Simulation summary

1. I4/mmm Ba2HfS4(001) on I4/mmm Na4OI2(001): r2SCAN+rVV10 with HSE06 band edges VBM of Ba2HfS4 relative to Na4OI2 0.20 eV, CBM of Ba2HfS4 relative to Na4OI2 -1.90 eV
2. ZnGeO3 (0001) [R-3]/BN (0001) [P6_3/mmc] interface: r2SCAN+rVV10 with HSE06 band edges VBM of ZnGeO3 relative to BN -0.179 eV, CBM of ZnGeO3 relative to BN -1.23 eV
3. P63/mmc MoSe2(0001) on P42/mnm TiO2(110): r2SCAN+rVV10 with HSE06 band edges VBM of MoSe2 relative to TiO2 2.51 eV, CBM of MoSe2 relative to TiO2 0.54 eV
4. Ca4Sb2O (001) [I4/mmm]/SrTe (100) [Fm-3m] interface, lattice match 2: r2SCAN+rVV10 with HSE06 band edges VBM of Ca4Sb2O relative to SrTe 0.766 eV, CBM of Ca4Sb2O relative to SrTe -0.0669 eV
5. ZnSe (110) [F-43m]/InGaP2 (112) [P-4m2] [zincblende (110)] interface, lattice match 2: HSE06 (remark: not checked against measurements) VBM of ZnSe relative to InGaP2 -0.58 eV, CBM of ZnSe relative to InGaP2 -0.03 eV
6. YNbO4 (010) [C2/c]/B4C (010) [Cm] interface: r2SCAN+rVV10 with HSE06 band edges VBM of YNbO4 relative to B4C -2.79 eV, CBM of YNbO4 relative to B4C -1.39 eV
7. P42/nmc ZrO2(101) on R3m MoS2(0001): r2SCAN+rVV10 with HSE06 band edges VBM of ZrO2 relative to MoS2 -2.44 eV, CBM of ZrO2 relative to MoS2 1.84 eV
8. Fm-3m Li3Sb(111) on P41212 TeO2(100): r2SCAN+rVV10 with HSE06 band edges VBM of Li3Sb relative to TeO2 3.22 eV, CBM of Li3Sb relative to TeO2 0.12 eV
9. Fm-3m LaN(100) on P-31m BaSb2O6(10-12): r2SCAN+rVV10 with HSE06 band edges VBM of LaN relative to BaSb2O6 3.46 eV, CBM of LaN relative to BaSb2O6 -0.76 eV
10. LaBO3 (101) [Pnma]/Ca4Sb2O (001) [I4/mmm] interface: r2SCAN+rVV10 with HSE06 band edges VBM of LaBO3 relative to Ca4Sb2O -4.37 eV, CBM of LaBO3 relative to Ca4Sb2O 1.00 eV
11. SrMg2N2 (0001) [P-3m1]/CdAs2 (100) [I4_122] interface: r2SCAN+rVV10 with HSE06 band edges VBM of SrMg2N2 relative to CdAs2 -0.64 eV, CBM of SrMg2N2 relative to CdAs2 1.39 eV
12. F-43m CuBr(100) on I-42d ZnSiAs2(100), fit 3: r2SCAN+rVV10 (remark: not checked against measurements) VBM of CuBr relative to ZnSiAs2 0.60 eV, CBM of CuBr relative to ZnSiAs2 0.14 eV
13. CuAlTe2 (001) [I-42d]/ZnTe (100) [F-43m] interface, lattice match 2: r2SCAN+rVV10 with dielectric-dependent hybrid r2SCAN band edges (remark: not checked against measurements) VBM of CuAlTe2 relative to ZnTe 0.37 eV, CBM of CuAlTe2 relative to ZnTe 0.30 eV
14. ZnGeAs2 (101) [I-42d]/Li2O (111) [Fm-3m] interface: r2SCAN+rVV10 with HSE06 band edges VBM of ZnGeAs2 relative to Li2O 1.42 eV, CBM of ZnGeAs2 relative to Li2O -4.23 eV
15. CaHCl (001) [P4/nmm]/BaSnO3 (100) [Pm-3m] interface: r2SCAN+rVV10 with HSE06 band edges VBM of CaHCl relative to BaSnO3 -0.585 eV, CBM of CaHCl relative to BaSnO3 1.75 eV
16. BaTiO3 (100) [Amm2]/CoAl2O4 (100) [Fd-3m] interface: r2SCAN+rVV10 with HSE06 band edges VBM of BaTiO3 relative to CoAl2O4 0.438 eV, CBM of BaTiO3 relative to CoAl2O4 -1.14 eV